Calculated properties

We ran r2SCAN with HSE06 band edges on LaSi on top of Si (001), with N segregated at the interface (remark: this method failed its lab check) and found that its electron barrier is 0.29 eV and its hole barrier is 0.83 eV.

When P42/mnm RuO2(110) on P4/nmm Ba2OTe(001) is calculated with r2SCAN+rVV10 with HSE06 band edges (remark: this method failed a lab check: a barrier's change between two metals on one substrate), the electron barrier is 1.66 eV and the hole barrier is 0.76 eV.

We ran r2SCAN with hybrid band edges on GaN with an a-Zr0.8Mg0.2O1.54N0.17 overlayer (remark: a learned potential made the glass; this method failed a lab check: barrier for electrons) and found that its electron barrier is 1.248 eV.

We ran r2SCAN with HSE06 band edges on MgIr2 on GaSb(001) (remark: this method failed its lab check) and found that its electron barrier is 0.41 eV and its hole barrier is 0.13 eV.

We ran r2SCAN with HSE06 band edges on Yb on top of ZnSe (001) (remark: this method failed a lab check: a barrier's change between two contacts on one III–V crystal; this method failed a lab check: a barrier's change between two nitrides or other such compounds on Si or Ge) and found that its electron barrier is -0.13 eV and its hole barrier is 2.42 eV.

When ScF3 (110) covered by ZrTe (10-10) is calculated with r2SCAN+rVV10 with HSE06 band edges (remark: this method failed a lab check: a barrier's change between two metals on one substrate), the electron barrier is 1.31 eV and the hole barrier is 7.48 eV.

When O as an interstitial at the interface of Y3Si5(0001) on Si(111) (1.3×10¹⁴ per cm²) is calculated with r²SCAN (remark: another sort of site lies lower; an idealized interface; this method failed its lab check), the electron barrier is 0.19 eV and the hole barrier is 0.59 eV.

When LuSi on top of Si (110), with As segregated at the interface is calculated with r2SCAN with HSE06 band edges (remark: this method failed its lab check), the electron barrier is 0.29 eV and the hole barrier is 0.83 eV.